Computed values

Formula	Space group	Theory	Remark	Result
Al2 Ga1 Sb3	P3m1, No. 156	PBEsol	-	volume of the unit cell 174.5 Å³; number of formula units Z 1
Cd4In2AsPN8	Pm	PET-OMat-S (machine-learned potential)	-	volume of the unit cell 230.2 Å³; number of formula units Z 1
O1 V1	P-62m, No. 189	LDA	doubtful	volume of the unit cell (Z = 3) 55.33 Å³
Hf2 Lu2 O7	C2/m, No. 12	r²SCAN	-	volume of the unit cell 343.2 Å³; number of formula units Z 2; volume per atom 15.60 Å³